First-principles data

r2SCAN+rVV10 predicts that BaSrTe2 in P4/mmm has an average on-site IFC (Ba) of 73 N/m, an average on-site IFC (Sr) of 47 N/m and an average on-site IFC (Te) of 60 N/m. DFT-r2SCAN gives neutral V_N in Gd3InN in Pm-3m, cubic (nitrogen chemical potential at its upper limit) an E_f of 4.16 eV. r2SCAN and r2SCAN+rVV10 gives HgCd2S3 in Cmc2_1, orthorhombic (remark: signs depend on the cell's orientation) a Pockels coefficient r33 of 6.94 pm/V, a Pockels coefficient r23 of -3.65 pm/V, a Pockels coefficient r42 of -2.87 pm/V, a Pockels coefficient r51 of -2.77 pm/V and a Pockels coefficient r13 of -2.69 pm/V. sX-LDA predicts that LiTlCl2 in Cmcm (-1.5% biaxial strain in the (010) plane) has a computed minimum direct band gap of 4.116 eV. DFT-r2SCAN gives pyrochlore Y2Pt2O7 a shear modulus G of 103 GPa, a modulus of elasticity of 266 GPa, a lateral contraction ratio ν of 0.29, a calculated density of 8.55 g/cm³, a modulus of hydrostatic compression of 212 GPa and an elastic anisotropy index Aᵁ of 0.04. HSE06 + SOC predicts that electrons in SnB2O3F2 in P31m has a peak relaxation-time-normalized power factor at 300 K of 13 ×10¹⁰ W/(m K² s), a peak relaxation-time-normalized power factor at 600 K of 33 ×10¹⁰ W/(m K² s) and a peak relaxation-time-normalized power factor at 900 K of 46 ×10¹⁰ W/(m K² s). DFT-r2SCAN gives a self-trapped electron in ErMoO4Cl in C2/m a self-trapping energy of 0.76 eV, a level position below the CBM of 2.01 eV, a lattice distortion energy of 1.25 eV and a migration barrier of 0.52 eV. DFT-PBEsol predicts that La2Ru4ZnSn3 in P-4m2, tetragonal (lattice parameters set to La2Ru4ZnGe3 values) has a min. optical phonon freq. at Γ (imag. as negative) of -79.65 cm^-1.